| formula | space group | method | wavelength of the dip in reflectivity [nm] | reflectance R(λ_dip) [%] |
|---|---|---|---|---|
| Sr₃Rh₂Zn | R3̄c, rhombohedral | r²SCAN | 420 | 41 |
| Zr2NiAu3Al2 | P3m1 | r²SCAN | 720 | 44 |
| NbRh₂ | Cmmm, orthorhombic | r²SCAN | 510 | 61 |
| Ca₂Zn₃In | Cm, monoclinic | r²SCAN | 720 | 63 |
| Ca₂Au₄GaAl₃ | P4̄m2, tetragonal | r²SCAN | 600 | 67 |
| CaPtSb | P6̄m2, hexagonal | r²SCAN | 730 | 35 |
| La₃Mg₇Pt₄ | C2/m, monoclinic | r²SCAN | 410 | 43 |
| Sc₄TiPd₅ | P4/mmm, tetragonal | r²SCAN | 440 | 24 |